## K2HgSnSe4 [I-42m], +3% biaxial strain in the (001) plane, other dimensions held
GGA-PBEsol results
lowest q = 0 optical phonon frequency ν_opt (minus sign if imaginary): 36.39 cm⁻¹

## YMnGa4 [Pmma]
r2SCAN meta-GGA results
Y 4d PDOS at EF (states/eV/Y atom): 0.38
Mn 3d PDOS at EF (states/eV/Mn atom): 0.72
Ga 4s PDOS at EF (states/eV/Ga atom): 0.041
Ga 4p PDOS at EF (states/eV/Ga atom): 0.18

## m-LaVO₄, neutral oxygen monovacancy
HSE06 hybrid DFT results
change in net magnetic moment per vacancy: 2 μB

## FeCo₅Ga₄ [P4/mmm, #123]
r2SCAN meta-GGA results
real part of the dielectric function at 633 nm: 4.9
dielectric loss factor ε″ at 633 nm wavelength: 21

## Bi₂Sb₂S₃Se₃ [Pmc2₁, #26], sheet, 2 layers
rVV10 results
energy of cleavage: 0.56 J/m²

## TiRu₂O₆ [P2₁/c, #14]
r2SCAN meta-GGA results
mass per unit volume: 6.10 g cm⁻³
energy above the convex hull of competing phases: 12 meV/atom
atomization energy per atom: 5.71 eV per atom
electronic DOS g(EF): 0.28 per eV per atom

## MnNi₂Pd [P4/mmm, #123]
r²SCAN + spin-orbit coupling results
local orbital moment on Ni for spin quantisation along the c axis: 0.043 μB
μ_orb of Ni (spins ∥ a): 0.041 μB

## Nb₅Fe [P4/mmm, #123]
PBEsol+DMFT results
computed band gap Eg: 0.00 eV

## BiNiNpO₆ [P3̄1c, #163], 237Np Mössbauer spectrum
r2SCAN meta-GGA results
Np Mössbauer isomer shift with respect to NpAl₂: -80 mm/s

## MgBe₂Te₃ [Cc, #9], tellurium self-interstitial, in the growth that favours it most
r²SCAN+rVV10 with HSE06 band edges results
energy of defect formation with the Fermi level at the gap centre: 2.90 eV

## Cu₃Te₄ [C2/m, #12]
r2SCAN meta-GGA results
NN Cu–Cu separation: 2.65 Å
minimum copper–tellurium bond distance d_min: 2.68 Å

## Eu₂AmTaO₆ [P2₁/c, #14]
r²SCAN shifted to the HSE06 gap results
computed offset of the absorption onset above the band gap: 0.06 eV
direct-transition absorption onset at α = 10 × 10⁴ cm⁻¹: 1.21 eV
linear absorption coefficient (direct transitions, 589 nm): 0.27 per μm
theoretical maximum power conversion efficiency of a 0.5 μm thick solar cell from direct absorption: 28.7 %

## UPu₄S₁₀ [I4/m, #87]
r2SCAN meta-GGA results
U 6d orbital occupancy per atom: 2.4
U 5f orbital occupancy per atom: 2.8
U 5f-band center vs. EF (occupied states): -1.24 eV
Pu 6d orbital occupancy per atom: 2.2
Pu 5f orbital occupancy per atom: 5.1
Pu 5f-band center vs. EF (occupied states): -1.49 eV

## Ti₅Bi₂ [C2/m, #12]
r2SCAN meta-GGA results
elastic modulus c44: 73.3 GPa
elastic modulus c55: 52.3 GPa
elastic modulus c66: 82.3 GPa
elastic modulus c15: -1.8 GPa
elastic modulus c25: 0.3 GPa
elastic modulus c35: -3.3 GPa

## P4/nmm Bi2OS2(001) on R-3m Al4C3(0001)
r²SCAN+rVV10 results
interface separation energy: 0.545 J/m²
minimum distance across the interface d_min: 2.66 Å
interfacial dipole shift: 0.0716 eV

## Mg3TeO6 [R3]
r2SCAN meta-GGA results
average on-site harmonic force constant for magnesium: 171 N/m
average on-site harmonic force constant for tellurium: 791 N/m
average on-site harmonic force constant for oxygen: 242 N/m

## film of Pm3̄n Nb₃Te(111) on R3̄m KLaS₂(0001)
r²SCAN+rVV10 results
remark: this method failed a lab check: work of separation
interface separation energy: 0.79 J/m²

## LaNiZn11 [C2/m]
r2SCAN meta-GGA results
imaginary part of the dielectric constant due to interband transitions at 3 eV: 14
imaginary part of the dielectric constant due to interband transitions at 5 eV: 6.4

## AgP₃O₈ [C2/m, #12]
r2SCAN meta-GGA results
mass per unit volume: 3.83 g cm⁻³

## La₆BO₆N₃ [Cmcm, #63], neutral boron monovacancy, B-rich
r2SCAN meta-GGA results
unrelaxed formation energy E_f: 8.27 eV

## Sr₃Zr₂O₇ [I4/mmm, #139], holes
HSE06 + spin-orbit coupling results
thermoelectric power (TEP) at 900 K with doping of 1e+18 per cubic centimetre: 798 uV/K
thermoelectric power (TEP) at 900 K with doping of 1e+19 per cubic centimetre: 600 uV/K
thermoelectric power (TEP) at 900 K with doping of 1e+20 per cubic centimetre: 403 uV/K
thermoelectric power (TEP) at 900 K with doping of 1e+21 per cubic centimetre: 217 uV/K

## BaPdPtO₆ [P312, #149], at 300 K
r2SCAN meta-GGA results
third- to second-order force ratio F3/F2 in percent at classical thermal displacements: 14
percentage share of four-phonon interactions in the scattering of heat-conducting phonons: 7
tunnelling contribution as a percentage of thermal conductivity: 2

## Hf₂MgN [Cmcm, #63]
HSE06 hybrid DFT results
computed band gap Eg: 0.00 eV

## Ba₂P₂Se₆ [P2₁/c, #14]
diffusion Monte Carlo on cohesion (with LDA's fixed nodes) results
E_coh (DMC): 3.80 eV per atom